Calculated properties

Mg2GePBr3 (P4/mmm) | PBE+D3 | unit cell volume (7 atoms): 166.3 Å³
MgAgInSi (Cm) | OFR2 | unit cell volume (Z = 2): 162.6 Å³
PdNb2Te6 (C2/m) | vdW-DF3-opt2 | unit cell volume (18 atoms): 484.2 Å³ | volume per atom: 26.90 Å³
WSeTe (P1) | rev-vdW-DF2 | unit cell volume (12 atoms): 288.4 Å³
Ba9B60O20 (P21) | r²SCAN | unit cell volume (Z = 2): 1776 Å³ | volume per atom: 9.980 Å³
TiFe3Co2 (Cmmm) | EAM (force field) | unit cell volume: 146.3 Å³ | number of formula units Z: 2
Co2Ag3Ni3 (Amm2) | MACE-MPA-0 (machine-learned potential) | unit cell volume (16 atoms): 218.5 Å³
SrRu2Ga5 (C2/m) | PET-MAD-S 1.6 (machine-learned potential) | unit cell volume (16 atoms): 305.0 Å³
PdPb7Bi2 (I4/m) | r²SCAN | unit cell volume: 1222 Å³ | number of formula units Z: 4
KAcF4 (I41/amd) | r²SCAN | unit cell volume: 438.2 Å³ | number of formula units Z: 4
Sr3Eu2Ga9 (R-3m) | PBE+U | unit cell volume (hexagonal axes): 1015 Å³ | number of atoms in the cell: 42
lanthanum hexaboride (Pm-3m) | r²SCAN | unit cell volume (Z = 1): 71.46 Å³